Calculated properties

| crystal | symmetry | method | cell volume V (24 atoms) [Å³] |
|---|---|---|---|
| Ag2PtO3 | C2/m | DFT (r2SCAN) | 333.8 |